{"formula": "AlSnTa2V2", "sg": "#12", "xc": "DFT (r2SCAN)", "density of states within about 0.4 eV of the Fermi energy [states/eV per atom]": 0.735, "highest phonon frequency at q = 0 for the cell used in the calculation [1/cm]": 486.0, "TaVSn–TaVAl mixing energy (Imma endmembers as reference) [meV/atom]": -18.14}
{"formula": "Y2AuZnSi2", "sg": "P-6m2", "xc": "SevenNet-0 (machine-learned potential)", "elastic constant C44 [GPa]": 25.42, "Poisson's ratio (Voigt–Reuss–Hill average)": 0.375, "polycrystalline longitudinal sound velocity [km/s]": 4.279, "polycrystalline shear wave velocity [km/s]": 1.915, "Debye temperature from elastic wave velocities [K]": 235.3}
{"formula": "C3H4N4Na2O7", "sg": "#15", "xc": "r2SCAN+rVV10", "electron effective mass [m0]": 21.00}
{"formula": "Sr2Mg5Ag4", "sg": "Immm", "xc": "DFT (r2SCAN)", "bare intraband plasma frequency ħω_p [eV]": 4.86, "minimum Drude plasma frequency over polarization directions [eV]": 4.04, "lowest volume plasmon energy Ep [eV]": 9.34, "quasi-static Q_LSPR (−ε1/ε2) at 633 nm": 1.8, "opaque-surface solar absorptance α_sol [%]": 20, "visible light transmittance of a 10 nm film [%]": 40}